First-principles data

r²SCAN+U predicts that tetragonal FeVO4 (space group I-4, #82) has a mean Bader atomic volume of iron of 10.1 Å^3, a mean Bader atomic volume of vanadium of 7.7 Å^3 and a mean Bader atomic volume of oxygen of 19.3 Å^3. r²SCAN+rVV10 gives C10H17Br2N3 (space group P21) a mean Bader atomic volume of carbon of 9.2 Å^3, a mean Bader atomic volume of hydrogen of 5.5 Å^3, a mean Bader atomic volume of nitrogen of 12.6 Å^3 and a mean Bader atomic volume of bromine of 41.1 Å^3. DFT (r2SCAN) gives tetragonal CaFeCoC2 (space group I-4m2, #119) a mean Bader atomic volume of calcium of 12.8 Å^3, a mean Bader atomic volume of iron of 9.6 Å^3, a mean Bader atomic volume of cobalt of 9.8 Å^3 and a mean Bader atomic volume of carbon of 12.7 Å^3. DFT (r2SCAN) gives orthorhombic BiRuO4 (space group Cmcm, #63) a mean Bader atomic volume of bismuth of 18.7 Å^3, a mean Bader atomic volume of ruthenium of 9.7 Å^3 and a mean Bader atomic volume of oxygen of 12.3 Å^3. DFT (r2SCAN) gives orthorhombic Th3Tl5 (space group Cmcm, #63) a mean Bader atomic volume of thorium of 26.8 Å^3 and a mean Bader atomic volume of thallium of 29.5 Å^3. DFT (r2SCAN) predicts that CaGeO3 perovskite (space group Pnma, #62) has a mean Bader atomic volume of calcium of 10.8 Å^3, a mean Bader atomic volume of germanium of 6.0 Å^3 and a mean Bader atomic volume of oxygen of 11.7 Å^3. DFT (r2SCAN) gives tetragonal CrPd9Bi2 (space group P4/mmm, #123) a mean Bader atomic volume of chromium of 11.2 Å^3, a mean Bader atomic volume of palladium of 16.5 Å^3 and a mean Bader atomic volume of bismuth of 18.5 Å^3. DFT (r2SCAN) gives tetragonal Mg5InSn4 (space group P4/mmm, #123) a mean Bader atomic volume of magnesium of 7.9 Å^3, a mean Bader atomic volume of indium of 37.8 Å^3 and a mean Bader atomic volume of tin of 39.6 Å^3. DFT (r2SCAN) predicts that orthorhombic Sr2Ir5Ga4 (space group Fmmm, #69) has a mean Bader atomic volume of strontium of 17.9 Å^3, a mean Bader atomic volume of iridium of 23.4 Å^3 and a mean Bader atomic volume of gallium of 14.0 Å^3. DFT (r2SCAN) gives tetragonal Ta2Ru3Zn (space group P4/mmm, #123) a mean Bader atomic volume of tantalum of 12.7 Å^3, a mean Bader atomic volume of ruthenium of 17.7 Å^3 and a mean Bader atomic volume of zinc of 11.7 Å^3. DFT (r2SCAN) gives hexagonal YMg14Cu (space group P-6m2, #187) a mean Bader atomic volume of yttrium of 23.2 Å^3, a mean Bader atomic volume of magnesium of 18.6 Å^3 and a mean Bader atomic volume of copper of 38.0 Å^3. DFT (r2SCAN) gives orthorhombic Y2CoGe3 (space group Pmm2, #25) a mean Bader atomic volume of yttrium of 15.9 Å^3, a mean Bader atomic volume of cobalt of 18.2 Å^3 and a mean Bader atomic volume of germanium of 22.9 Å^3.